AlFe6Si5 (space group Immm) by r2SCAN => energy above hull (E_hull) 0.0 meV atom⁻¹, atomization energy per atom 4.88 eV/atom, DOS(EF) 0.13 per eV per atom, Sommerfeld constant without mass enhancement 3.7 mJ/(mol K²), mass per unit volume 6.77 g/cm³
CoGaTeO6 (space group P42nm) by r2SCAN+U => vibrational entropy at 50 K 3.6 J/(mol K), vibrational entropy at 100 K 21.6 J/(mol K), vibrational entropy at 200 K 76.5 J/(mol K), vibrational entropy at 298 K 130.5 J/(mol K), vibrational entropy at 600 K 257.4 J/(mol K), vibrational entropy at 1000 K 365.4 J/(mol K)
Fe3Ni (space group Pmmm) by PBEsol+DMFT => electronic specific-heat coefficient γ 98.68 mJ/(mol K²)
Sr6Rh2Pd (space group P-31m) by r2SCAN => energy above hull (E_hull) 56 meV atom⁻¹, atomization energy per atom 3.10 eV/atom, DOS(EF) 0.45 per eV per atom, Sommerfeld constant without mass enhancement 9.54 mJ/(mol K²), mass per unit volume 4.21 g/cm³
TiNi4P2 (space group P42/mnm) by r2SCAN, quasi-harmonic to first order, at constant pressure, with the electrons' part, if any => heat capacity at constant pressure at room temperature (r2SCAN) 162.4 J/(mol K)
AuRh5 (space group P4/mmm), on the lattice of Rh5Ni by PBEsol+DMFT => electronic specific-heat coefficient γ 19.668 mJ/(mol K²)
Ir2SiY2 (space group C2/c) by r2SCAN => energy above hull (E_hull) 23 meV atom⁻¹, atomization energy per atom 6.47 eV/atom, DOS(EF) 0.68 per eV per atom, Sommerfeld constant without mass enhancement 7.95 mJ/(mol K²), mass per unit volume 9.94 g/cm³, spin-orbit-corrected formation energy per atom -1.027 eV/atom
melt-quenched amorphous WP (atomic ratio W:P = 76:24) by r2SCAN (remark: a learned potential made the glass) => vibrational contribution to the entropy at room temperature 4.03 k_B per atom, zero-point energy per atom 34.3 meV atom⁻¹